{"formula": "silica", "sg": "Pna2₁, no. 33", "xc": "BKS (force field)", "remark": "doubtful", "cell volume (Z = 4) [Å³]": 178.6}
{"formula": "YbNi₂Ge (ytterbium nickel germanide)", "sg": "P6₃/mmc, no. 194", "xc": "r2SCAN", "cell volume [Å³]": 131.4, "number of formula units Z": 2}
{"formula": "Hf4Ta2TlPbB8", "sg": "P3m1", "xc": "r2SCAN", "cell volume (16 atoms) [Å³]": 208.8}
{"formula": "ScSeCl", "sg": "P42/mmc", "xc": "r2SCAN+rVV10", "cell volume [Å³]": 303.6, "number of formula units Z": 4, "volume per atom [Å³]": 25.30}
{"formula": "YAm₅N₆ (yttrium americium nitride)", "sg": "C2/m, no. 12", "xc": "r2SCAN", "cell volume (24 atoms) [Å³]": 371.0, "volume per atom [Å³]": 15.46}
{"formula": "niobium(V) oxide", "sg": "I4/mmm, no. 139", "xc": "PBEsol", "cell volume [Å³]": 262.8, "number of atoms in the cell": 14}
{"formula": "YPtAl intermetallic", "sg": "Pnma, no. 62", "xc": "r2SCAN", "cell volume [Å³]": 235.3, "number of formula units Z": 4}
{"formula": "PZT 20/80", "sg": "Cmm2, no. 35", "xc": "r2SCAN", "cell volume [Å³]": 669.5, "number of atoms in the cell": 50}
{"formula": "TiTa₂MoP₄ (titanium tantalum molybdenum phosphide)", "sg": "Pmm2, no. 25", "xc": "r2SCAN+rVV10", "cell volume [Å³]": 121.1, "number of formula units Z": 1}
{"formula": "GeZrO₃", "sg": "R3m, no. 160", "xc": "HSE06", "cell volume (hexagonal axes) [Å³]": 214.7, "number of atoms in the cell": 15}
{"formula": "LaAuGa₆ intermetallic", "sg": "P4/mmm, no. 123", "xc": "optB88-vdW", "cell volume (8 atoms) [Å³]": 162.1}
{"formula": "AlInI₆O₁₈", "sg": "P3, no. 143", "xc": "PBE", "cell volume [Å³]": 418.5, "number of formula units Z": 1}
{"formula": "GeSiC₂", "sg": "R3m, no. 160", "xc": "PBE+D3(BJ)", "cell volume (hexagonal axes) [Å³]": 180.4, "number of formula units Z": 3}
{"formula": "CaLa₂MgN (calcium lanthanum magnesium nitride)", "sg": "P4/mmm, no. 123", "xc": "r2SCAN+rVV10", "cell volume (5 atoms) [Å³]": 133.4}
{"formula": "HfTeHI", "sg": "R3m", "xc": "SevenNet-l3i5+D3(BJ) (machine-learned potential)", "cell volume (hexagonal axes, Z = 3) [Å³]": 255.1}
{"formula": "CaPt3Al2", "sg": "P6/mmm", "xc": "SevenNet-0 (machine-learned potential)", "cell volume (Z = 1) [Å³]": 108.4, "volume per atom [Å³]": 18.07}
{"formula": "FeCoPI", "sg": "Pmm2, no. 25", "xc": "rev-vdW-DF2", "cell volume (Z = 1) [Å³]": 73.97}
{"formula": "ErReO5", "sg": "I-4", "xc": "PBE0", "cell volume (56 atoms) [Å³]": 1062}
{"formula": "BaLaCuO₂(BO₃)", "sg": "P4bm, no. 100", "xc": "r2SCAN", "cell volume [Å³]": 233.5, "number of formula units Z": 2}
{"formula": "NbGeB", "sg": "Cmcm, no. 63", "xc": "r2SCAN", "cell volume (Z = 4) [Å³]": 150.7}
{"formula": "Cu₂NiGeO₄", "sg": "P2/m, no. 10", "xc": "r2SCAN+U", "cell volume [Å³]": 86.32, "number of formula units Z": 1}
{"formula": "Ba₂CeAg₂S₅ (barium cerium silver sulfide)", "sg": "C2/m, no. 12", "xc": "r2SCAN+rVV10", "cell volume (20 atoms) [Å³]": 503.8, "volume per atom [Å³]": 25.19}
{"formula": "Ti₂TaW₂Mo₄ intermetallic", "sg": "C2/m, no. 12", "xc": "r2SCAN", "cell volume (18 atoms) [Å³]": 287.4}
{"formula": "K₂NiBr₆ (potassium nickel bromide)", "sg": "C2/m, no. 12", "xc": "r2SCAN+rVV10", "cell volume [Å³]": 582.3, "number of formula units Z": 2, "volume per atom [Å³]": 32.35}